Simulation summary

* ordered Zr0.5Ti0.5O2 (space group P2/c): r2SCAN meta-GGA total (electronic + ionic) dielectric constant 28.6; vs lab value: Zr0.5Ti0.5O2 (Pbcn): static permittivity 42
* CaLa2MoO6 (space group P21/c): r²SCAN+U and HSE06 total (electronic + ionic) dielectric constant 24.4
* Ba4SeS2Te (space group Pmmm), +1.5% uniaxial strain along [001]: r2SCAN meta-GGA total (electronic + ionic) dielectric constant 16.7
* LiRhS2 (space group P-3m1), under +3% shear between [0001] and [1-100]: DFT (PBEsol) (remark: doubtful) total (electronic + ionic) dielectric constant 19.2
* monoclinic AlNbO4, +3% strain along [010], no Poisson relaxation: r2SCAN meta-GGA total (electronic + ionic) dielectric constant 15.1; vs lab value: unstrained AlNbO4 (C2/m): static permittivity 12 (ceramic, microwave frequency)
* SrZn(SeO3)2 (space group P2_1/c): r2SCAN meta-GGA total (electronic + ionic) dielectric constant 7.3
* W3MoTe8 (space group P-6m2): r²SCAN and r²SCAN+rVV10 total (electronic + ionic) dielectric constant 15.5
* BaAg2SiSe2S2 (space group C2): r²SCAN and r²SCAN+rVV10 total (electronic + ionic) dielectric constant 11.3